[HSE06 with spin–orbit coupling] rhodium vanadium oxide (RhV3O9) (space group C2/c, monoclinic), mobile holes (h⁺): Seebeck coefficient at 900 K (doping 1e+18 per cm³) = 770 μV/K, Seebeck coefficient at 900 K (doping 1e+19 per cm³) = 571 μV/K, Seebeck coefficient at 900 K (doping 1e+20 per cm³) = 372 μV/K, Seebeck coefficient at 900 K (doping 1e+21 per cm³) = 168 μV/K
[r²SCAN with spin–orbit coupling] barium magnesium arsenide (Ba2MgAs2) (space group Cmc21, orthorhombic), mobile holes (h⁺) (remark: The undoped crystal's own electrons and holes change the coefficient by 10 μV/K or more up to 10¹⁸ per cm³ at 900 K, and the second set's often at heavier doping and lower temperature too. Those values hang on the gap, and on giving electrons and holes the same relaxation time. r2SCAN usually makes a gap too narrow. HSE06 gives these bands a gap of 1.40 eV): Seebeck coefficient at 900 K (doping 1e+18 per cm³) = 637 μV/K, Seebeck coefficient at 900 K (doping 1e+19 per cm³) = 451 μV/K, Seebeck coefficient at 900 K (doping 1e+20 per cm³) = 262 μV/K, Seebeck coefficient at 900 K (doping 1e+21 per cm³) = 109 μV/K
[r²SCAN with spin–orbit coupling] LaAuTeS (space group R-3m), holes (remark: The undoped crystal's own electrons and holes change the coefficient by 10 μV/K or more up to 10¹⁹ per cm³ at 300 K, up to 10²⁰ at 600 K and up to 10²⁰ at 900 K, and the second set's often at heavier doping and lower temperature too. Those values, of which some even have their sign reversed, hang on the gap, and on giving electrons and holes the same relaxation time. r2SCAN can close a real gap): Seebeck coefficient at 900 K (doping 1e+18 per cm³) = -31 μV/K, Seebeck coefficient at 900 K (doping 1e+19 per cm³) = -15 μV/K, Seebeck coefficient at 900 K (doping 1e+20 per cm³) = 102 μV/K, Seebeck coefficient at 900 K (doping 1e+21 per cm³) = 62 μV/K
[HSE06 with spin–orbit coupling] ordered Cd0.75Zn0.25Se (space group P-43m, cubic), conduction-band electrons: Seebeck coefficient at 900 K (doping 1e+18 per cm³) = -369 μV/K, Seebeck coefficient at 900 K (doping 1e+19 per cm³) = -185 μV/K, Seebeck coefficient at 900 K (doping 1e+20 per cm³) = -62 μV/K
[HSE06 with spin–orbit coupling] LuSF (space group R-3m, rhombohedral), mobile holes (h⁺): Seebeck coefficient at 900 K (doping 1e+18 per cm³) = 662 μV/K, Seebeck coefficient at 900 K (doping 1e+19 per cm³) = 464 μV/K, Seebeck coefficient at 900 K (doping 1e+20 per cm³) = 275 μV/K, Seebeck coefficient at 900 K (doping 1e+21 per cm³) = 112 μV/K
[HSE06 with spin–orbit coupling] sodium tungsten phosphide (Na6WP4) (space group P63mc, hexagonal), mobile holes (h⁺): Seebeck coefficient at 900 K (doping 1e+18 per cm³) = 806 μV/K, Seebeck coefficient at 900 K (doping 1e+19 per cm³) = 608 μV/K, Seebeck coefficient at 900 K (doping 1e+20 per cm³) = 410 μV/K, Seebeck coefficient at 900 K (doping 1e+21 per cm³) = 215 μV/K
[HSE06 with spin–orbit coupling] AgHg2AlS4 (space group I-42m), holes: Seebeck coefficient at 900 K (doping 1e+18 per cm³) = 808 μV/K, Seebeck coefficient at 900 K (doping 1e+19 per cm³) = 610 μV/K, Seebeck coefficient at 900 K (doping 1e+20 per cm³) = 412 μV/K, Seebeck coefficient at 900 K (doping 1e+21 per cm³) = 213 μV/K
[r²SCAN with spin–orbit coupling] bismuth gallium oxide (BiGaO3) (space group R3c, rhombohedral), conduction-band electrons: Seebeck coefficient at 900 K (doping 1e+18 per cm³) = -690 μV/K, Seebeck coefficient at 900 K (doping 1e+19 per cm³) = -492 μV/K, Seebeck coefficient at 900 K (doping 1e+20 per cm³) = -296 μV/K, Seebeck coefficient at 900 K (doping 1e+21 per cm³) = -120 μV/K
[r²SCAN with spin–orbit coupling] Ba3WO6 (space group C2/m), holes: Seebeck coefficient at 900 K (doping 1e+18 per cm³) = 777 μV/K, Seebeck coefficient at 900 K (doping 1e+19 per cm³) = 579 μV/K, Seebeck coefficient at 900 K (doping 1e+20 per cm³) = 383 μV/K, Seebeck coefficient at 900 K (doping 1e+21 per cm³) = 202 μV/K
[HSE06 with spin–orbit coupling] HgZnSe2 (space group I-42d), electrons: Seebeck coefficient at 900 K (doping 1e+18 per cm³) = -327 μV/K, Seebeck coefficient at 900 K (doping 1e+19 per cm³) = -153 μV/K
[HSE06 with spin–orbit coupling] Ba3GeO4 (space group Pmn21, orthorhombic), conduction-band electrons: Seebeck coefficient at 900 K (doping 1e+18 per cm³) = -766 μV/K, Seebeck coefficient at 900 K (doping 1e+19 per cm³) = -567 μV/K, Seebeck coefficient at 900 K (doping 1e+20 per cm³) = -371 μV/K, Seebeck coefficient at 900 K (doping 1e+21 per cm³) = -185 μV/K
[HSE06 with spin–orbit coupling] K2TiHF7 (space group P21/m), holes (remark: The holes are so heavy that they may hop rather than move in bands, which the calculation assumes): Seebeck coefficient at 900 K (doping 1e+18 per cm³) = 896 μV/K, Seebeck coefficient at 900 K (doping 1e+19 per cm³) = 698 μV/K, Seebeck coefficient at 900 K (doping 1e+20 per cm³) = 500 μV/K, Seebeck coefficient at 900 K (doping 1e+21 per cm³) = 300 μV/K